compound & space group & system & theory & remark & result \\
\hline
N3 Sc1 Zr2 & Pnma, #62 & - & DFT-r2SCAN & - & volume per atom 11.8 Å³ per atom \\
AgRuO4 & I-4 & - & DFT-r2SCAN & without LO-TO splitting & highest phonon wavenumber at q = 0 (without LO–TO splitting) 820 cm-1 \\
Co2 Ga1 Zr2 & Immm, #71 & - & DFT-r2SCAN & - & stiffness matrix element C$_{44}$ 37.9 GPa; stiffness matrix element C$_{55}$ 60.0 GPa; stiffness matrix element C$_{66}$ 70.8 GPa \\
Al8 Ir5 Pt2 Rh1 & Fmmm, #69 & - & r2SCAN+SOC & doubtful: it includes the strain energy of another functional's geometry & formation energy per atom -1.00 eV per atom \\
Al4 Ni1 Rh3 & P4/mmm, #123 & - & DFT-r2SCAN & - & resistivity–mean free path product along the worst axis 17.5 ×10⁻¹⁶ Ω m² \\
2H-SiC & - & n-type conduction & HSE06 with spin–orbit coupling & - & largest ratio of power factor to scattering time at room temperature 5.1 ×10¹⁰ W/(m K² s); largest ratio of power factor to scattering time at 600 K 14 ×10¹⁰ W/(m K² s); largest ratio of power factor to scattering time at 900 K 40 ×10¹⁰ W/(m K² s) \\
Ba2OHI & C2/m & - & DFT-PBEsol & without LO-TO splitting & highest phonon wavenumber at q = 0 (without LO–TO splitting) 892 cm-1 \\
Sr2WO5 & Cmcm & - & r2SCAN shifted to the HSE06 gap & - & n$_∞$ 1.94; high-frequency dielectric constant 3.77; refractive index n (λ = 589 nm) 2.00; Δn(λ → ∞) 0.024; birefringence Δn at 589 nm 0.017; Abbe's number 24 \\
CuGaTeSe & Cc & interstitial H, in the growth that favours it most & r2SCAN+rVV10 with HSE06 band edges & further charges may be stable & defect formation energy with E$_F$ halfway between the VBM and CBM 2.01 eV \\
Al2 Au2 Sr1 & P4/nmm, #129 & - & DFT-r2SCAN & - & bulk resistivity at room temperature 24.0 μΩ-cm \\
Fe2 Nb1 Ta4 Ti1 & P4/mmm, #123 & - & DFT-PBEsol & - & DOS within ~0.2 eV of E$_F$ 0.691 states/eV per atom; spin polarisation in the vicinity of the Fermi level 3.07 %; largest on-site spin moment 0.714 Bohr magnetons; orbital magnetic moment of the most magnetic element 0.022 Bohr magnetons \\
CdZnO2 & P-4m2 & at 300 K & DFT-r2SCAN & - & third-order anharmonic force in classically sampled thermal configurations as a percent of the harmonic force 23; four-phonon share of heat-carrying phonon scattering in per cent 14; off-diagonal contribution to lattice thermal conductivity in percent 1 \\
TiAl(001) (P4/mmm)/KLuS$_2$(10$\bar{1}$4) (R$\bar{3}$m) interface, fit 3 & - & - & r2SCAN+rVV10 & - & minimum distance across the interface d$_{min}$ 2.58 Å; interface dipole 1.96 eV \\
La8 Pd2 Rh1 & C2/m, #12 & - & DFT-r2SCAN & - & nearest-neighbour bond length d(La–Rh) 2.78 Å; nearest-neighbour bond length d(La–Pd) 3.03 Å \\
tetragonal LaOCl & P4/nmm, #129 & - & DFT-r2SCAN & - & average frequency weighted by the La partial VDOS 136 cm-1; average frequency weighted by the O partial VDOS 375 cm-1; average frequency weighted by the Cl partial VDOS 154 cm-1 \\
Ge1 S6 Si2 & C2/c, #15 & holes & HSE06 with spin–orbit coupling & - & largest ratio of power factor to scattering time at room temperature 6.0 ×10¹⁰ W/(m K² s); largest ratio of power factor to scattering time at 600 K 13 ×10¹⁰ W/(m K² s); largest ratio of power factor to scattering time at 900 K 17 ×10¹⁰ W/(m K² s) \\
Ca1 Ga2 Mg1 Ni1 & P4/mmm, #123 & - & DFT (LDA) & - & volume per atom 19.0 Å³ per atom \\
SrV4O8 & P21/c & - & r2SCAN+U & - & maximum local magnetic moment 1.45 Bohr magnetons; magnetisation μ$_{0M}$ 0.48 T; magnetic energy difference ΔE = E$_{other}$ − E$_{FM}$ (lowest-energy other order) 10 meV per magnetic atom \\
Mg5 Pt4 Zn4 & I4/m, #87 & - & DFT-r2SCAN & - & reflectance at a wavelength of 450 nm 63 %; reflectance at a wavelength of 550 nm 66 %; reflectance at a wavelength of 633 nm 72 %; reflectance at a wavelength of 650 nm 73 % \\
Ir3 Li1 & P4/mmm, #123 & - & DFT-HSE06 & - & mean Fermi velocity ⟨v$_F$⟩ 5.543 10⁵ m/s \\
Li2 Nb4 O11 & C2/m, #12 & n-type conduction & HSE06 with spin–orbit coupling & - & thermopower at 600 K for a doping level of 1e+18 cm⁻³ -670 uV/K; thermopower at 600 K for a doping level of 1e+19 cm⁻³ -472 uV/K; thermopower at 600 K for a doping level of 1e+20 cm⁻³ -274 uV/K; thermopower at 600 K for a doping level of 1e+21 cm⁻³ -82 uV/K \\
Al2 Ga3 N1 Sb4 & R3m, #160 & - & HISS & - & volume per atom 25.2 Å³ per atom \\
Pt2 Te1 & P6$_3$/mmc, #194 & +3% strain applied along the [1$\bar{1}$00] axis & DFT-PBEsol & without LO-TO splitting & highest phonon wavenumber at q = 0 (without LO–TO splitting) 167 cm-1 \\
Cl1 Cs1 O1 Rb2 & Amm2, #38 & - & DFT-HSE06 & - & calculated E$_{gap}$ 1.80 eV \\